{"compound": "AlC2Ta", "space_group": "P3m1", "method": "PET-OMat-S (machine-learned potential)", "conventional cell volume [Å³]": 146.1, "number of atoms in the cell": 12}
{"compound": "MoZn3", "space_group": "Pm-3m", "method": "revTPSS", "conventional cell volume (4 atoms) [Å³]": 54.96}
{"compound": "BiCu6SbSe8", "space_group": "Amm2", "method": "PET-MAD-S 1.6 (machine-learned potential)", "conventional cell volume (32 atoms) [Å³]": 741.8}
{"compound": "Fe2GeSe5", "space_group": "C2", "method": "DFT-r2SCAN", "conventional cell volume [Å³]": 409.1, "number of atoms in the cell": 16}
{"compound": "Pd3Cd", "space_group": "Pm-3m", "method": "PET-OMAD-S (machine-learned potential)", "conventional cell volume (4 atoms) [Å³]": 61.81}
{"compound": "zinc-blende ZnSe", "method": "PBEsol+U", "conventional cell volume [Å³]": 172.8, "number of formula units Z": 4, "volume per atom [Å³]": 21.60}
{"compound": "S2Se2V3", "space_group": "Cm", "method": "MACE-MPA-0 (machine-learned potential)", "conventional cell volume (14 atoms) [Å³]": 235.2, "volume per atom [Å³]": 16.80}
{"compound": "C2Ge2NbSi3", "space_group": "Amm2", "method": "DFT-PBE", "conventional cell volume [Å³]": 257.9, "number of formula units Z": 2}
{"compound": "Li3Mg2BrO6", "space_group": "C2/m", "method": "DFT-r2SCAN", "conventional cell volume [Å³]": 224.4, "number of atoms in the cell": 24}
{"compound": "chalcopyrite As2BeSi", "method": "DFT-PBEsol", "conventional cell volume [Å³]": 301.2, "number of formula units Z": 4}
{"compound": "IrO6Pt2", "space_group": "P-31m", "method": "r2SCAN+rVV10", "conventional cell volume [Å³]": 102.8, "number of formula units Z": 1}
{"compound": "CuLuO2", "space_group": "R-3m", "method": "optB86b-vdW", "conventional cell volume (hexagonal axes) [Å³]": 175.3, "number of atoms in the cell": 12}
{"compound": "chromium monoboride", "space_group": "Pnma", "method": "DFT-PBE", "conventional cell volume [Å³]": 67.04, "number of atoms in the cell": 8}
{"compound": "Al2Cu6IrNi3", "space_group": "P3m1", "method": "BEEF-vdW", "conventional cell volume (Z = 1) [Å³]": 149.0}
{"compound": "hafnium monosilicide", "space_group": "Cmcm", "method": "DFT-r2SCAN", "conventional cell volume [Å³]": 134.7, "number of formula units Z": 4, "volume per atom [Å³]": 16.83}
{"compound": "CaCoGdO4", "space_group": "I4mm", "method": "DFT-r2SCAN", "conventional cell volume (14 atoms) [Å³]": 159.9}